First-principles data

* Ba1 O12 Sr3 Ti4 [I4mm]: r2SCAN field gradient Vzz (Ba) -0.68 ×10²¹ V/m², field gradient's asymmetry (Ba) 0.00, quadrupole coupling size (Ba) 3.85 MHz, highest NQR line (Ba) 1.93 MHz, field gradient Vzz (Ti) 0.79 ×10²¹ V/m², field gradient's asymmetry (Ti) 0.45
* Ca1 Mg4 Si3 [P4/mmm]: r2SCAN quadrupole coupling size (Mg) 0.625 MHz, highest NQR line (Mg) 0.176 MHz
* Ba4 Cd1 Li3 Pd4 Zn4 [R3m]: PBEsol lowest optical phonon at the zone centre (negative if imaginary) 47.42 cm⁻¹
* Pnma GdGaO3(100) on Fm-3m MgS(100): r2SCAN+rVV10 work of separation 0.863 J/m², shortest distance across 2.08 Å, interface dipole -0.255 eV
* Zn0.125Ge0.875Se [Pnma], statistically disordered mixed crystal: HSE06 calculated band gap with spin-orbit coupling 1.66 eV, calculated least direct gap 1.73 eV
* Fe1 P2 Pt1 Sr1 [I-4m2]: optB88-vdW density of states within about 0.2 eV of the Fermi level 0.651 states/eV per atom
* Cd2 Mg1 S3 [I-4m2]: HSE06 calculated smallest direct gap 2.768 eV
* Ti4N3 [R-3m]: r2SCAN interband ε2 (3 eV) 8.7, interband ε2 (5 eV) 7.7
* Pnma SrZnO2(001) on P212121 BaGeO3(001): r2SCAN+rVV10 work of separation 1.29 J/m², shortest distance across 2.47 Å, interface dipole 0.94 eV
* Au1 Ga4 Pd3 Sr2 [P-4m2]: r2SCAN nearest neighbours (Pd–Ga) 2.53 Å, nearest neighbours (Au–Ga) 2.58 Å, nearest neighbours (Sr–Pd) 3.36 Å
* Cd1 In4 P4 S1 [R3m]: r2SCAN+rVV10 hole mass (in the ab plane) 0.47 m_e, hole mass (along c) 20 m_e
* Mg2TaWO6 [R3]: HSE06 sizes of the largest moments within atomic spheres (W) 1.43 μB
* As1 Cu1 Na5 Sb1 [R3m]: r2SCAN+D3(BJ)+SOC hole mass (harmonic mean over directions) 0.477 m_e
* ScMg2Sn3 [Cmmm]: r2SCAN calculated band gap 0.00 eV
* Ga1 Nb2 Rh2 Sb1(110) surface [I-42d], Ga1 Nb2 Rh2 Sb1-terminated, with Ga1 Nb2 Rh2 Sb1 beneath: r2SCAN tensile surface stress averaged over directions 1.4 N/m
* ordered Sb2S0.5Se2.5 [C2/m]: r2SCAN (remark: doubtful) lattice constant a 18.55 Å
* Li4FeSbO6 [C2], at 300 K: r2SCAN+U cubic forces at classical thermal displacements percent of harmonic 16, four phonon percent of heat carrying phonons scattering 25, tunnelling percent of conductivity 22
* α-SnO [P4/nmm]: RPBE lattice constant a 3.911 Å, lattice constant c 5.768 Å [observed: a = 3.81 Å (tP4)]
* Ge1 Pt3 Si2 Ti3 [Imm2]: PET-OMat-S (machine-learned potential) shear modulus (Hill average) 66.11 GPa, Young's modulus (Hill average) 174.2 GPa, Poisson's ratio (Hill average) 0.317, longitudinal speed of sound in a polycrystal 5.202 km/s, transverse speed of sound in a polycrystal 2.692 km/s, elastic Debye temperature 346.6 K
* Sb2B3N3TeBr [P321]: HSE06 calculated least direct gap 1.02 eV, calculated band gap with spin-orbit coupling 0.74 eV
* BaRu2Ga9 [P6/mmm]: r2SCAN states at the Fermi level per eV per atom of its element (Ba 5d) 0.15, states at the Fermi level per eV per atom of its element (Ru 4d) 0.53, states at the Fermi level per eV per atom of its element (Ga 4s) 0.025, states at the Fermi level per eV per atom of its element (Ga 4p) 0.28
* amorphous Sc38Ta34Zr28 oxide: r2SCAN+rVV10 (remark: a learned potential made the glass) density 6.142 g/cm³, Young's modulus 124.467 GPa, mean coordination of the cations 6.135, mean bond length 2.078 Å, formation energy -3.475 eV/atom
* BaAu3In4 [P4/mmm]: r2SCAN width of hyperbolic range 0.00 eV, mean interband ε2 from 800 to 2500 nm 36
* N1 P3 V5 [P6_3/mcm]: r2SCAN shear modulus 102 GPa, Young's modulus 262 GPa
* Ni3SiB [C2/m]: r2SCAN resistivity times mean free path along worst axis 31.2 ×10⁻¹⁶ Ω m²
* Ga8 S3 Se4 Te1 [P3m1], Cd-on-Ga substitution (site 1 of 8), 1 in 24: rVV10 substitution energy 0.57 eV
* Bi1 Cu1 Sn1 [F-43m], at 4.5 GPa: PBEsol+D3(BJ) volume 21.6 Å³ per atom
* Bi1 Co1 O6 Ru1 [P312]: r2SCAN+U states at the Fermi level 0.22 per eV per atom
* Ag2 In1 Sc4 Zn1 [R-3m]: r2SCAN nearest neighbours (Sc–Zn) 2.86 Å, nearest neighbours (Sc–Ag) 2.91 Å, nearest neighbours (Sc–In) 3.02 Å
* Mg2 Sc1 Sn2 [Cmcm]: r2SCAN absorption of a small sphere in water (400 to 700 nm) 11 μm²/μm³, absorption of a small sphere in water (700 to 1350 nm) 4.1 μm²/μm³
* β-RbSmMo2O8, antisite Sm on the Rb sublattice: r2SCAN with HSE06 band edges (remark: further charges may be stable) unpaired electrons outside 4f shells (charge +2) 0.00, unpaired electrons outside 4f shells (charge +1) 1, unpaired electrons outside 4f shells (charge -1) 3, unpaired electrons outside 4f shells (charge -2) 4
* Al2 Ga1 In3 P6 [Cm], neutral Cu at an interstitial site, 36-atom cell, from the pure elements: HSE06 (remark: doubtful: it includes the strain energy of another functional's geometry) defect formation energy 1.92 eV